DFT results

## BaAgP (P63/mmc)
r²SCAN+rVV10 results
density-of-states mass of the electrons: 1.112 mₑ
electron mass in the lightest direction: 0.43 mₑ
electron mass in the heaviest direction: 0.921 mₑ
electrons' distance to the next band at their edge: 0.13 eV
density-of-states mass of the holes: 0.428 mₑ
hole mass in the lightest direction: 0.157 mₑ

## Be<sub>2</sub>Br<sub>2</sub>I<sub>4</sub>Zn (P4<sub>2</sub>/m, no. 84)
r²SCAN+rVV10 results
density-of-states mass of the electrons: 1.24 mₑ
electron mass in the lightest direction: 0.69 mₑ
electron mass in the heaviest direction: 2.02 mₑ
electrons' distance to the next band at their edge: 0.07 eV
density-of-states mass of the holes: 6.88 mₑ
hole mass in the lightest direction: 1.62 mₑ

## Zr2N2S (P-3m1)
r²SCAN results
density-of-states mass of the electrons: 0.74 mₑ
electron mass in the lightest direction: 0.35 mₑ
electron mass in the heaviest direction: 0.84 mₑ
electrons' distance to the next band at their edge: 1.94 eV
density-of-states mass of the holes: 0.48 mₑ
hole mass in the lightest direction: 0.41 mₑ

## Ag<sub>2</sub>LiNaO<sub>2</sub> (Ibam, no. 72)
r²SCAN results
density-of-states mass of the electrons: 1.299 mₑ
electron mass in the lightest direction: 0.698 mₑ
electron mass in the heaviest direction: 1.569 mₑ
electrons' distance to the next band at their edge: 1.27 eV
density-of-states mass of the holes: 0.932 mₑ
hole mass in the lightest direction: 0.384 mₑ

## PtSSn (Pca2<sub>1</sub>, no. 29)
r²SCAN results
density-of-states mass of the electrons: 0.60 mₑ
electron mass in the lightest direction: 0.19 mₑ
electron mass in the heaviest direction: 0.32 mₑ
electrons' distance to the next band at their edge: 0.64 eV
density-of-states mass of the holes: 1.69 mₑ
hole mass in the lightest direction: 0.31 mₑ

## Cl<sub>2</sub>O<sub>6</sub>Zn<sub>7</sub> (P-4m2, no. 115)
r²SCAN+rVV10 results
density-of-states mass of the electrons: 0.32 mₑ
electron mass in the lightest direction: 0.28 mₑ
electron mass in the heaviest direction: 0.52 mₑ
electrons' distance to the next band at their edge: 1.06 eV
density-of-states mass of the holes: 6.52 mₑ
hole mass in the lightest direction: 1.10 mₑ

## Br<sub>3</sub>CaInSe (P3m1, no. 156)
r²SCAN+rVV10 results
density-of-states mass of the electrons: 0.37 mₑ
electron mass in the lightest direction: 0.21 mₑ
electron mass in the heaviest direction: 1.65 mₑ
electrons' distance to the next band at their edge: 2.98 eV
density-of-states mass of the holes: 6.31 mₑ
hole mass in the lightest direction: 2.46 mₑ

## B<sub>2</sub>Ba<sub>3</sub>O<sub>12</sub>Ti<sub>3</sub> (P-62m, no. 189)
r²SCAN results
density-of-states mass of the electrons: 1.46 mₑ
electron mass in the lightest direction: 0.58 mₑ
electron mass in the heaviest direction: 2.83 mₑ
electrons' distance to the next band at their edge: 0.55 eV
density-of-states mass of the holes: 9.41 mₑ
hole mass in the lightest direction: 2.58 mₑ